Sr$_4$OCl$_6$ (P6$_3$mc) by diffusion Monte Carlo on cohesion (with LDA's fixed nodes) => cohesive energy E$_{coh}$ from diffusion quantum Monte Carlo 4.54 eV/atom
YWF$_6$ (Fm$\bar{3}$m) by mBEEF => DOS near E$_F$ (about ±0.2 eV) 1.738 states/eV per atom
ZrNbAl$_6$ (P4/mmm) by r²SCAN => magnetization M 0.00 Bohr magnetons per atom
Ag$_2$ZnGeSe$_3$S (Cm) by HSE => average volume per atom 24.2 Å³ per atom
Ni$_7$PdPt$_3$ (P1) by r²SCAN => average volume per atom 12.4 Å³ per atom
ZrTi$_2$PtSi$_4$ (Pm) by GGA-PBEsol => lattice parameter a 4.943 Å, b-axis length 3.710 Å, c-axis lattice parameter 6.698 Å
Fd-3m ZrW2(111) on P-3m1 La2O3(0001) by r2SCAN+rVV10 => shortest distance across the interface 2.00 Å, interface dipole potential 2.87 eV
Mg2Cd4S3Se3 (Cm), on the lattice of Mg2Pb4S3Se3 by rev-vdW-DF2 => calculated bandgap 0.41 eV